[PBEsol] tetragonal CaCo2Pb2 in I4/mmm: unit-cell volume = 206.8 Å³, number of atoms in the cell = 10, volume per atom = 20.68 Å³
[r2SCAN] hexagonal La2NdAl6 in P6/mmm: unit-cell volume (Z = 1) = 226.4 Å³, volume per atom = 25.16 Å³
[r2SCAN+rVV10] tetragonal Sr2As in I4/mmm: unit-cell volume = 387.4 Å³, number of formula units Z = 4
[r2SCAN] monoclinic WIr3Co2 in C2/m: unit-cell volume = 162.1 Å³, number of formula units Z = 2
[r2SCAN] NbWCAs in Pmma: unit-cell volume (Z = 2) = 114.4 Å³, volume per atom = 14.30 Å³
[SevenNet-l3i5 (machine-learned potential)] orthorhombic RuCoPtNi in Pmmm: unit-cell volume (4 atoms) = 51.18 Å³
[MACE-MPA-0 (machine-learned potential)] orthorhombic TaVAl in Imma: unit-cell volume (Z = 4) = 188.1 Å³
[r2SCAN] cubic LiMgAuSn in F-43m: unit-cell volume = 290.9 Å³, number of formula units Z = 4
[rev-vdW-DF2] hexagonal WMoSe4 in P-6m2: unit-cell volume = 125.6 Å³, number of formula units Z = 1
[r2SCAN] marcasite-type iron diselenide in Pnnm: unit-cell volume (6 atoms) = 98.67 Å³
[optB88-vdW] wüstite (iron monoxide): unit-cell volume (8 atoms) = 77.20 Å³
[OFR2] omeiite (OsAs2): unit-cell volume (Z = 2) = 101.4 Å³
[PBE] monoclinic ordered Zr0.5Ti0.5 in C2/m: unit-cell volume = 163.2 Å³, number of atoms in the cell = 8
[PET-OMAD-S (machine-learned potential)] orthorhombic cadmium germanium diphosphide in Amm2: unit-cell volume = 724.4 Å³, number of atoms in the cell = 32
[PBEsol] hexagonal Ni2HgSn in P6mm: unit-cell volume = 202.1 Å³, number of atoms in the cell = 12
[GFN1-xTB (tight binding)] hexagonal NbMoS2Se2 in P-6m2: unit-cell volume = 106.5 Å³, number of formula units Z = 1
[r2SCAN] cubic HfZrIrNi in F-43m: unit-cell volume = 271.0 Å³, number of atoms in the cell = 16
[MACE-MPA-0 (machine-learned potential)] rhombohedral PdAgSn6 in R-3: unit-cell volume (hexagonal axes, Z = 3) = 609.1 Å³
[LDA] orthorhombic calcium dihydride: unit-cell volume = 131.3 Å³, number of formula units Z = 4
[GFN1-xTB (tight binding)] GeSi7 in P3m1: unit-cell volume = 178.0 Å³, number of formula units Z = 1
[r2SCAN+rVV10] orthorhombic ZnMoTeO6 in P2_12_12: unit-cell volume = 231.8 Å³, number of formula units Z = 2, volume per atom = 12.88 Å³
[r2SCAN] MgSc2GeO6 in P-3m1: unit-cell volume = 119.1 Å³, number of atoms in the cell = 10, volume per atom = 11.91 Å³
[GAM] tetragonal La2CdCu in P4/mmm: unit-cell volume (4 atoms) = 116.5 Å³, volume per atom = 29.12 Å³
[r2SCAN+rVV10] trigonal ScHf2Ge4VSe12 in P312: unit-cell volume (Z = 1) = 497.2 Å³
[r2SCAN] cubic ZrNH in F-43m: unit-cell volume (12 atoms) = 125.5 Å³
[r2SCAN+D3(BJ)-ATM] orthorhombic TaPdIn in Cmcm: unit-cell volume (12 atoms) = 210.2 Å³, volume per atom = 17.51 Å³
[B3LYP] hexagonal uranium diboride in P6/mmm: unit-cell volume (3 atoms) = 34.77 Å³
[PET-MAD-S 1.6 (machine-learned potential)] InMgF3 in Pm-3m: unit-cell volume = 67.91 Å³, number of atoms in the cell = 5
[r2SCAN] orthorhombic Cs2AmNb2O7 in Cmcm: unit-cell volume (Z = 4) = 778.1 Å³
[r2SCAN] tetragonal Zr2GeP3 in P-4m2: unit-cell volume (6 atoms) = 104.3 Å³
[PBEsol] cubic CoRhGa2 in Fm-3m: unit-cell volume (Z = 4) = 200.6 Å³
[MACE-MPA-0 (machine-learned potential)] monoclinic SnGeSi6 in Cm: unit-cell volume = 358.8 Å³, number of formula units Z = 2, volume per atom = 22.43 Å³